Simulation summary

compound & symmetry & system & method & remark & result \\
\hline
PtRhTe$_{2}$ & R3m & - & r2SCAN+rVV10 & - & number of electrons in occupied 5d states per Pt atom 8.9; occupied Pt 5d band center relative to the Fermi level -3.41 eV; number of electrons in occupied 4d states per Rh atom 8.4; occupied Rh 4d band center relative to the Fermi level -2.21 eV; number of electrons in occupied 5s states per Te atom 1.8; occupied Te 5s band center relative to the Fermi level -11.75 eV \\
LaMg2NbN4 & Pmn21 & (230) surface, ending in half a plane of La2Mg4Nb2N6 over N & r²SCAN & - & energy of filled surface states above the top of the valence band 0.78 eV; unoccupied surface-state position below the conduction band edge 1.74 eV; azimuthally averaged tensile surface stress 1.5 N/m \\
ordered Ba$_{3.5}$Ca$_{0.5}$IrO$_{6}$ & R32 & - & r²SCAN & - & lattice vibrational free energy at 50 K 46 meV/atom; lattice vibrational free energy at 100 K 43 meV/atom; lattice vibrational free energy at 200 K 28 meV/atom; lattice vibrational free energy at 298 K 4 meV/atom; lattice vibrational free energy at 600 K -109 meV/atom; lattice vibrational free energy at 1000 K -317 meV/atom \\
SnHf$_{3}$CGe$_{3}$ & P3m1 & - & r²SCAN & - & lowest zone-centre optic mode frequency (negative when imaginary) -25.70 1/cm \\
PdGaGe & F$\bar{4}$3m & - & r²SCAN & - & calculated band gap 0.0 eV \\
Rb3TeS2 & P-62m & - & r2SCAN+rVV10 & - & electron effective mass m$_{n}$* (density of states) 2.5 mₑ; conduction-band effective DOS at 300 K 9.8e+19 cm⁻³; energy separation to the next conduction band 0.67 eV; effective mass of holes 1.7 mₑ; m$_{dh}$* 4.7 mₑ; hole effective density of states (Nv) at 300 K 2.6e+20 cm⁻³ \\
Ba$_{4}$Ni & Fdd2 & - & PET-OMat-S (machine-learned potential) & - & lowest zone-centre optic mode frequency (negative when imaginary) 30.34 1/cm \\
C18H30O24Zn3 & C2 & - & r2SCAN+rVV10 & - & number of electrons in occupied 2p states per O atom 4.9; occupied O 2p band center relative to the valence band maximum -3.59 eV \\
Sc$_{3}$GaO$_{6}$ & R$\bar{3}$ & Ga$_\text{Sc}$ defect & HSE & - & (2+/0) charge transition level above the VBM 0.88 eV; (2+/0) charge transition level below the CBM 5.38 eV \\
Y4Sb2PSe & P2/m & - & r2SCAN+rVV10 & - & bare intraband plasma frequency ħω_p 3.64 eV; lowest principal unscreened plasma frequency 3.59 eV; lowest plasmon energy ħω_pl 0.95 eV; photon-energy span of the clear window above the plasmon 0.00 eV; solar absorptance at zero transmittance 63 %; luminous transmittance of a 10 nm thick film 44 % \\
InSnTe & R$\bar{3}$m & mobile holes (h⁺) & HSE06 + spin-orbit coupling & - & thermoelectric power at 900 K and a carrier density of 1e+18 cm⁻³ -43 μV K⁻¹; thermoelectric power at 900 K and a carrier density of 1e+19 cm⁻³ 222 μV K⁻¹; thermoelectric power at 900 K and a carrier density of 1e+20 cm⁻³ 149 μV K⁻¹ \\
CaLaGa$_{3}$O$_{7}$ & Cmm2 & - & r²SCAN & - & V$_{zz}$(Ca) -3.73 ×10²¹ V/m²; η$_{Q}$(Ca) 0.14; absolute value of eQV_zz/h at the calcium nucleus 3.68 MHz; maximum calcium nuclear quadrupole resonance (NQR) frequency 0.788 MHz; V$_{zz}$(La) -20.0 ×10²¹ V/m²; η$_{Q}$(La) 0.15 \\
Lu$_{2}$UO$_{6}$ & C2/c & - & HSE & - & calculated min. direct gap 2.58 eV \\
LaGaC & C2/m & - & r²SCAN & - & average interband contribution to Im(ε) in the 800–2500 nm range 23 \\
AgCu3Co4O12 & Im-3 & - & r2SCAN+U & One compound that might be among its lowest competing phases, Cu5Co19O32 (structure by analogy, space group R3m, with 56 atoms in its primitive cell), went uncalculated, so the energy above the hull may be too low & energy above the convex hull 98 meV/atom \\
ordered RuSb$_{0.5}$As$_{1.5}$ & Pm & - & r²SCAN & signs depend on the cell's orientation & piezoelectric stress coefficient e$_{11}$ -0.12 C/m2; piezoelectric stress coefficient e$_{12}$ 0.01 C/m2; piezoelectric stress coefficient e$_{13}$ -0.01 C/m2; piezoelectric stress coefficient e$_{15}$ 0.01 C/m2; piezoelectric stress coefficient e$_{24}$ 0.01 C/m2; piezoelectric stress coefficient e$_{26}$ -0.21 C/m2 \\